First-principles data

Within r2SCAN, 2H-CSi is found to have a sum of the 0 K compliance matrix elements S$_{11}$ and S$_{12}$ of 1.62 1/TPa, a s$_{13}$(0 K) of -0.13 1/TPa and a s$_{33}$(0 K) of 1.80 1/TPa.
Within r2SCAN, the (111) surface of DyCu4Au (F-43m) (ending in Au over Cu and, on the other side, ending in 3 Cu over Dy) is found to have an average surface energy of 1.53 J/m2 and a half the trace of the mean surface stress tensor (tensile positive) of 0.8 N/m.
Within r2SCAN+U+rVV10, Cl$_{4}$HgMn (R$\bar{3}$m, rhombohedral) is found to have a local magnetic moment on Mn of 4.53 μB.
Within r2SCAN, Ce$_{3}$Pb$_{5}$Sn$_{2}$ (Cmmm, orthorhombic) is found to have a magnitude of the Ce spin magnetic moment with spin-orbit coupling of 1.02 μB and a total m$_{s}$ (with SOC) of 1.15 μB per formula unit.
Within HISS, Ag$_{6}$Au$_{2}$Mn (P$\bar{1}$, triclinic) (uniaxially strained by +2% along [100], zero transverse strain) is found to have a DOS within ~0.2 eV of E$_{F}$ of 0.241 states/eV per atom, a near-E$_{F}$ spin polarization of -5.73 % and a maximum local spin moment of 4.652 μB.
Substitutional O on the N site in Mg$_{2}$N$_{3}$Nb (C2/c, monoclinic) (4e (0, 0.1, 0.25), under optimal growth conditions for forming this defect) was studied in r2SCAN with HSE06 band edges (remark: further charges may be stable), where its formation energy at the VBM for charge state +1 equals -0.91 eV and its formation energy at the VBM for charge state 0 equals 1.37 eV.
Within r2SCAN, AlBa$_{2}$InO$_{5}$ (P6$_{3}$/mmc, hexagonal) is found to have a formation energy relative to the convex hull of 18 meV atom⁻¹, an E$_{coh}$ per atom of 5.48 eV/atom and a density of 5.61 g/cm^3.
HfFe2Be3 (P6/mmm) was studied in r2SCAN, where its bulk modulus equals 136 GPa.
As$_{5}$Rh$_{6}$Sr$_{2}$ (I4/mmm, tetragonal) was studied in r2SCAN, where its bulk modulus equals 95 GPa.
Within LDA, AuMgSrSi2 (I-4m2) is found to have a DOS within ~0.2 eV of E$_{F}$ of 0.236 states/eV per atom.
Within r2SCAN, RbScCr2O8 (C2/m) is found to have a frequency of the highest phonon mode of 1040 1/cm, a highest Γ-point LO phonon wavenumber of 1040 1/cm, an average phonon frequency of 389 1/cm, a Debye temperature θ$_{D}$ from the average phonon frequency of 746 K, a largest phonon band gap of 369 1/cm and a zero-point vibrational energy (ZPVE) of 72.4 meV atom⁻¹.
a film of Bi$_{2}$SiO$_{5}$(100) on PtP$_{2}$(110) was studied in r2SCAN+rVV10 with HSE06 band edges, where its valence band step from PtP$_{2}$ to Bi$_{2}$SiO$_{5}$ equals -2.13 eV.
Within r2SCAN+U, Li2FeSiO4 (P21/c) is found to have a Fe 3d orbital occupancy per atom of 6.2, an occupied Fe 3d band center relative to the valence band maximum of -3.26 eV, a Si 3p orbital occupancy per atom of 0.9, an occupied Si 3p band center relative to the valence band maximum of -5.53 eV, an O 2p orbital occupancy per atom of 5.3 and an occupied O 2p band center relative to the valence band maximum of -3.97 eV.
A H vacancy in C$_{3}$H$_{4}$BN$_{2}$Cl$_{3}$ (P$\bar{1}$, triclinic) (Wyckoff position 2i (0.45, 0.73, 0.86)) was studied in HSE06 (remark: further charges may be stable), where its transition level ε(+1/0) measured from the VBM equals 2.25 eV, its transition level ε(+1/0) measured down from the CBM equals 3.44 eV, its transition level ε(0/-1) measured from the VBM equals 2.66 eV and its transition level ε(0/-1) measured down from the CBM equals 3.03 eV.
Within PBEsol+DMFT at 600 K with a fixed double counting, paramagnetic, Co$_{2}$N (Cmmm, orthorhombic) (double counting: fixed, bands: pbesol, kelvin: 600) is found to have a DMFT gap in the paramagnetic phase of 0.0 eV, a DFT+DMFT mass enhancement factor of 2.54, a Sommerfeld parameter γ per f.u. in dynamical mean-field theory (DMFT) of 36.7 mJ/(mol K²), a largest dynamically screened local magnetic moment along a single axis in the paramagnetic phase (DMFT) of 0.84 μB and a maximum DMFT instantaneous local moment √⟨m_z²⟩ of 1.63 μB.
Within r2SCAN, In$_{2}$LaNi$_{9}$ (P4/mbm, tetragonal) is found to have a net spin moment of 0.00 μB/atom.